First-principles data

We ran HSE06 on BaLaAlO4 (P212121) and found that its calculated band gap is 6.1 eV. When MgScNO (P4/mmm) (-1.2% uniaxial strain along [001]) is calculated with HSE06, the calculated smallest direct gap is 1.988 eV. When TiNiGe (Pnma) is calculated with PBEsol+DMFT, the largest lasting moment of a d shell in the paramagnet is 0.094 μB, the largest instantaneous moment of a d shell is 1.626 μB and the mass enhancement of the quasiparticles is 1.223. We ran r²SCAN on FeAlSi (I4mm) and found that its log moment slope with log volume is 1.85 and its hydrostatic bulk modulus is 163 GPa. We ran r²SCAN+rVV10 on Ima2 Ba2In2O5(100) on F-43m InAs(100) and found that its shortest distance across is 2.03 Å. When Ca2RhPdZn (Imm2) is calculated with r²SCAN, the elastic constant (C44) is 21.9 GPa, the elastic constant (C55) is 44.4 GPa and the elastic constant (C66) is 28.4 GPa. We ran HSE06 + SOC on mobile electrons in K2AgNbS4 (Fddd) and found that its highest power factor over relaxation time (300 K) is 14 ×10¹⁰ W/(m K² s), its highest power factor over relaxation time (600 K) is 17 ×10¹⁰ W/(m K² s) and its highest power factor over relaxation time (900 K) is 17 ×10¹⁰ W/(m K² s). When CuMgCoO3 (Cm) is calculated with r²SCAN+U, the density is 5.58 g/cm³ and the energy above competing phases is 45 meV/atom. When Sc2ZnIn (P4/mmm) is calculated with r²SCAN, the electrons per atom (filled shells, In 5p) is 2.8 and the band centre from the Fermi level (filled shells, In 5p) is -2.48 eV. We ran r²SCAN on ZrAl2Ge2 (Cmcm) and found that its electrons per atom (filled shells, Zr 4d) is 3.2, its band centre from the Fermi level (filled shells, Zr 4d) is -2.47 eV, its electrons per atom (filled shells, Al 3p) is 2.0, its band centre from the Fermi level (filled shells, Al 3p) is -4.69 eV, its electrons per atom (filled shells, Ge 4s) is 1.4 and its band centre from the Fermi level (filled shells, Ge 4s) is -8.62 eV. When NaZnBiSb (I4/mmm) is calculated with PET-OMat-S (machine-learned potential), the lowest optical phonon at the zone centre (negative if imaginary) is -34.65 cm⁻¹. When Al2VCl8 (C2/c) is calculated with r²SCAN+U+rVV10 shifted to the HSE06 gap, the refractive index at 589 nm (nearly perpendicular to the bc plane) is 1.70, the refractive index at 589 nm (along b) is 1.72 and the refractive index at 589 nm (at 3° from c) is 1.73.